LiLa2AuO2Se2 (P-4m2) / MGGAC / electron effective mass m* 0.36 m_e
Ba3Bi2O6 (P-1) / r2SCAN / energy above hull (E_hull) 0.0 meV per atom / energy of cohesion 4.74 eV/atom / volumetric mass density 6.66 g/cm3 / formation energy with SOC -2.163 eV/atom